{"formula": "TmAgSn", "sg": "P-62m", "case": "119Sn Mössbauer spectrum", "xc": "r²SCAN", "mean isomer shift against CaSnO3 or SnO2 [mm/s]": 1.70}
{"formula": "AuGa3Sn4Sr2", "sg": "No. 115", "case": "119Sn Mössbauer spectrum", "xc": "r²SCAN", "mean isomer shift against CaSnO3 or SnO2 [mm/s]": 2.14}
{"formula": "MgIn5Sn4", "sg": "P4/mmm", "case": "119Sn Mössbauer spectrum", "xc": "r²SCAN", "mean isomer shift against CaSnO3 or SnO2 [mm/s]": 2.79}
{"formula": "BiInSn2Te5", "sg": "Cmc21", "case": "119Sn Mössbauer spectrum", "xc": "r2SCAN+rVV10", "mean isomer shift against CaSnO3 or SnO2 [mm/s]": 3.43}